Calculated properties

orthorhombic SmAl₂C₂ (space group Pnma, No. 62)
functional: r2SCAN
remark: 4f moments left out
net magnetic moment: 0.00 μB per formula unit

Li$_5$Ir$_2$AlSi$_2$ (space group R-3m, rhombohedral)
functional: r2SCAN
total spin moment: 0.00 μB/formula unit

Ti$_2$RuNi$_2$Pt$_5$ (space group P4/mmm, tetragonal)
functional: r2SCAN
remark: another spin order may be lower
magnetic moment per formula unit: 2.80 μB

Zr$_5$MnIn$_3$ (space group P6$_3$/mcm, hexagonal)
functional: r2SCAN
net moment per formula unit: 0.00 μB

V3GaN (space group Cmcm)
functional: r2SCAN
remark: the magnetic order is undecided
magnetic moment: 0.00 μB/formula unit

ZnCrF5 (space group C2/c)
functional: r2SCAN
magnetic moment per formula unit: 0.00 μB

Eu$_2$P$_3$O$_{10}$ (space group Cm, monoclinic)
functional: r2SCAN
net moment: 13.00 μB per formula unit

CsScFe$_2$F$_{10}$ (space group Pmma, orthorhombic)
functional: PBE+U
total spin moment: 0.00 μB/formula unit